monoclinic AuTeI (P2₁/c) | SevenNet-l3i5+D3(BJ) (machine-learned potential) (remark: doubtful: it relaxed to a cell whose proportions differ from the given one's by over 8%) | unit cell volume 361.3 Å³ | number of atoms in the cell 12
orthorhombic AlSiP₃ (Pnma) | r2SCAN | volume of the conventional unit cell 371.4 Å³ | number of atoms in the cell 20 | volume per atom 18.57 Å³
cubic rubidium magnesium fluoride | PET-MAD-S 1.6+D3(BJ) (machine-learned potential) | volume of the unit cell 65.82 Å³ | number of formula units Z 1
tetragonal Y₃Pd₂Ga (P4/mmm) | HSE06 | volume of the conventional unit cell (Z = 1) 132.5 Å³
tetragonal Pt₂Pd₃Cu (P4/mmm) | MACE-MPA-0 (machine-learned potential) | unit cell volume 89.39 Å³ | number of formula units Z 1 | volume per atom 14.90 Å³
tetragonal VMo₇ (P4/mmm) | r2SCAN | conventional cell volume 122.7 Å³ | number of formula units Z 1
Re3S3Se2Te (Cm) | LDA | volume of the conventional unit cell (18 atoms) 340.6 Å³
hexagonal CdIn₂HfO₆ (P6̄m2) | r2SCAN | unit-cell volume (10 atoms) 138.1 Å³ | volume per atom 13.81 Å³
Cd2B2O5 (P-1) | PBE | conventional cell volume 220.6 Å³ | number of atoms in the cell 18
GeSb2Te4 (R3m) | rev-vdW-DF2 | unit-cell volume (hexagonal axes, 21 atoms) 655.1 Å³
triclinic C₄H₁₀S (P1) | rVV10 (remark: doubtful) | conventional cell volume (Z = 2) 269.6 Å³
cubic HfOsIrAl (F4̄3m) | r2SCAN | unit-cell volume 245.5 Å³ | number of formula units Z 4
cubic RhRu (Pm3̄m) | TPSS | volume of the conventional unit cell (2 atoms) 28.36 Å³
Nb2CuSn (P4/mmm) | LAK | cell volume (Z = 1) 72.64 Å³
monoclinic Ca₂Ag₃Zn₂ (C2/m) | r2SCAN | unit-cell volume 293.7 Å³ | number of atoms in the cell 14
tetragonal PrCo₄In₈ (I4/mmm) | PBE | cell volume V (26 atoms) 501.0 Å³
trigonal LiYCu₂P₂ (P3̄m1) | r2SCAN | volume of the unit cell (6 atoms) 89.70 Å³ | volume per atom 14.95 Å³
monoclinic Cu₂GeSe₃ (copper germanium selenide) (Cm) | vdW-DF3-opt2 | cell volume 526.3 Å³ | number of atoms in the cell 24
Mg8Ni2Rh (C2/m) | r2SCAN | unit cell volume (Z = 2) 376.0 Å³
orthorhombic Ta₆NiPt₃ (Amm2) | HSE12s | unit cell volume 329.5 Å³ | number of formula units Z 2 | volume per atom 16.48 Å³
Pb3CdS4 (Pmmm) | SevenNet-0 (machine-learned potential) | volume of the conventional unit cell 204.2 Å³ | number of atoms in the cell 8 | volume per atom 25.52 Å³
Sc2V2IrCu (P4/mmm) | SevenNet-l3i5 (machine-learned potential) | cell volume 98.18 Å³ | number of formula units Z 1
rhombohedral Mg₂AsBiO₆ (R3) | MS0 | unit cell volume (hexagonal axes, 30 atoms) 342.7 Å³
rhombohedral HfTaSi₂ (R3̄m) | PET-OMat-S (machine-learned potential) | cell volume (hexagonal axes) 216.4 Å³ | number of atoms in the cell 12 | volume per atom 18.04 Å³
Nb4NiPdS8 (P-1) | GFN1-xTB (tight binding) | unit cell volume (14 atoms) 230.1 Å³
SrGeTeS (Pmn21) | r2SCAN | cell volume V 447.2 Å³ | number of atoms in the cell 16
trigonal Sc₃ZrNbSnB₈Bi (P3m1) | r2SCAN | volume of the unit cell 194.1 Å³ | number of formula units Z 1
orthorhombic RbNaAs₂ (C222₁) | r2SCAN+rVV10 | conventional cell volume 485.0 Å³ | number of formula units Z 4
tetragonal FePt₅Zn₄ (P4/mmm) | r2SCAN+rVV10 | unit cell volume (10 atoms) 139.5 Å³ | volume per atom 13.95 Å³
tetragonal Cu₂HfO₄ (I4₁/a) | r2SCAN | volume of the conventional unit cell 281.4 Å³ | number of atoms in the cell 28
tetragonal Au₂ZnSnS₄ (I4̄2m) | PET-MAD-S 1.6 (machine-learned potential) | unit cell volume (Z = 2) 359.1 Å³ | volume per atom 22.45 Å³
orthorhombic Cr₂C (dichromium carbide) (Pnnm) | r2SCAN | conventional cell volume 63.54 Å³ | number of atoms in the cell 6